First-principles data

copper antimony ditelluride (space group P3m1, no. 156) was studied in AMSET without the carriers' screening of phonons (r²SCAN's bands fitted to HSE06's, with spin-orbit coupling), where its Seebeck coefficient calculated with AMSET at 600 K and a hole concentration of 10¹⁹ cm⁻³ equals 347 μV/K and its Fröhlich scattering rate for holes in the pristine material at 600 K equals 69.6 per ps.